compound, symmetry, functional, result
HfSSe, #156, optB88-vdW, unit cell volume 71.78 Å³; number of formula units Z 1; volume per atom 23.93 Å³
In2Ga2N3Sb, #6, DFT-PBEsol, unit cell volume 131.4 Å³; number of formula units Z 1; volume per atom 16.42 Å³
Sc4Ni2In5, #55, DFT-r2SCAN, unit cell volume (Z = 2) 444.4 Å³
C6H4BrNO3, P21/c, r2SCAN+rVV10, unit cell volume (60 atoms) 693.0 Å³; volume per atom 11.55 Å³
Sr2CaAu2, #127, DFT-PBEsol, unit cell volume 293.9 Å³; number of atoms in the cell 10
Sn5SSe4, #12, PET-MAD-S 1.6 (machine-learned potential), unit cell volume 537.3 Å³; number of formula units Z 2
CGa4Cl6O, #160, rVV10, "unit cell volume (hexagonal axes, Z = 3) 916.0 Å³"
Cd2Zn2S3Te, #156, DFT-PBEsol, unit cell volume (8 atoms) 191.3 Å³
Y11Co4Al9, #65, DFT-r2SCAN, unit cell volume (Z = 2) 1040 Å³; volume per atom 21.66 Å³
VS2H, #160, HSE06+D3(BJ), "unit cell volume (hexagonal axes, 12 atoms) 145.4 Å³"
Mg2Ge5ZnO8, P4mm, rev-vdW-DF2, unit cell volume (16 atoms) 227.3 Å³; volume per atom 14.21 Å³
Na2HgSe2, #12, r2SCAN+rVV10, unit cell volume 262.9 Å³; number of atoms in the cell 10; volume per atom 26.29 Å³
PbCdSe2, #38, rev-vdW-DF2, unit cell volume (Z = 2) 212.8 Å³
LaAu2In2, I4/mmm, DFT-PBEsol, unit cell volume 233.9 Å³; number of atoms in the cell 10; volume per atom 23.39 Å³
magnesium cyanamide, #166, TM, "unit cell volume (hexagonal axes, Z = 3) 128.8 Å³"
NaSbS, #11, DFT (LDA), unit cell volume 162.4 Å³; number of formula units Z 2
NaRhS2, #164, PET-OMat-S (machine-learned potential), unit cell volume 72.81 Å³; number of atoms in the cell 4
RbTlSnCl4, #107, r2SCAN+rVV10, unit cell volume (14 atoms) 479.4 Å³
Rb2TeI4, #139, r2SCAN+rVV10, unit cell volume 641.2 Å³; number of atoms in the cell 14
Sr2AsBr, #166, DFT-r2SCAN, "unit cell volume (hexagonal axes, Z = 3) 399.1 Å³; volume per atom 33.26 Å³"
Cu2ZrPd, #123, PET-OMat-S (machine-learned potential), unit cell volume 61.79 Å³; number of formula units Z 1; volume per atom 15.45 Å³
WAl5, #155, DFT-HSE06, unit cell volume (hexagonal axes) 273.5 Å³; number of atoms in the cell 18
Tl2MoF5, #62, r2SCAN+U, unit cell volume (Z = 4) 565.1 Å³
MgCuP, P63/mmc, DFT-PBEsol, unit cell volume (Z = 2) 91.79 Å³; volume per atom 15.30 Å³
VCu2Ge, #139, PET-OMat-S (machine-learned potential), unit cell volume (Z = 2) 108.2 Å³
Zn3As2, Pn-3m, DFT-PBEsol, unit cell volume 198.9 Å³; number of atoms in the cell 10; volume per atom 19.89 Å³
Hg3SeTe2, Pmm2, DFT-PBEsol, unit cell volume (Z = 2) 390.5 Å³
NbW6Mo, #123, DFT-r2SCAN, unit cell volume (Z = 1) 128.7 Å³; volume per atom 16.09 Å³
V2Sn, I4/mmm, mBEEF, unit cell volume (6 atoms) 93.29 Å³
CsVF3, #194, PBE+U, unit cell volume (10 atoms) 198.5 Å³
Hf3TiRh4Sb4, #215, PET-OMat-S (machine-learned potential), unit cell volume 245.5 Å³; number of atoms in the cell 12
Be3ScN3, #194, DFT-r2SCAN, unit cell volume (14 atoms) 114.0 Å³